Mg3Sc in Pm-3m, cubic, (111)-oriented surface, 7.8 Å thick layer / revPBE (remark: doubtful: it includes the strain energy of another functional's geometry) / surface energy γ: 0.83 J m-2
HfZrC in R3m, rhombohedral / PET-OMAD-S (machine-learned potential) (remark: without LO-TO splitting) / highest optical phonon frequency at Γ: 601 1/cm